* Ba₃CaFe₂O₉ (P3̄m1, no. 164): MACE-MPA-0 (machine-learned potential) (remark: not the ground state) cell volume V (Z = 1) 212.2 Å³
* 19H-silicon carbide (P3m1, no. 156): SevenNet-0 (machine-learned potential) unit cell volume (38 atoms) 398.8 Å³
* Cs2Y2W3O13 (C2/c): DFT (r2SCAN) unit-cell volume 1702 Å³, number of formula units Z 4, volume per atom 21.27 Å³
* Ca₃Mg₂N₃I (R3m, no. 160): DFT (PBE) unit cell volume (hexagonal axes) 479.2 Å³, number of atoms in the cell 27
* Ag₈Al (I4/mmm, no. 139): DFT (r2SCAN) unit-cell volume 306.4 Å³, number of atoms in the cell 18
* MgPt9Ga2 (P4/mmm): DFT (r2SCAN) volume of the unit cell 180.0 Å³, number of atoms in the cell 12
* Cu2MgWO6 (R3): DFT (PBEsol) unit cell volume (hexagonal axes, Z = 3) 312.1 Å³
* LiGaTi₂O₆ (P1, no. 1): DFT (r2SCAN) unit-cell volume 106.0 Å³, number of formula units Z 1, volume per atom 10.60 Å³
* MnIr6Ga5 (Cmmm): DFT (r2SCAN) cell volume (24 atoms) 332.4 Å³
* CaMg₂Bi₂ (P3̄m1, no. 164): DFT (PBEsol) unit-cell volume (5 atoms) 147.3 Å³, volume per atom 29.45 Å³
* MgGa₂S₃Se (P1, no. 1): SOGGA volume of the conventional unit cell (7 atoms) 155.5 Å³
* SnSi₂O₆ (Ima2, no. 46): MACE-MPA-0 (machine-learned potential) volume of the unit cell 577.4 Å³, number of formula units Z 4
* NaLi₃Cu₂Sn₂ (I4̄2d, no. 122): DFT (r2SCAN) unit cell volume 527.7 Å³, number of formula units Z 4, volume per atom 16.49 Å³
* TaPd₆Te (P4/mmm, no. 123): DFT (r2SCAN) conventional cell volume (8 atoms) 129.3 Å³, volume per atom 16.16 Å³
* SrNiSnGe₂ (I4mm, no. 107): BLYP unit-cell volume 231.6 Å³, number of atoms in the cell 10
* In₃Nb₄O₈ (P6̄m2, no. 187): r²SCAN+rVV10 conventional cell volume 215.9 Å³, number of atoms in the cell 15, volume per atom 14.39 Å³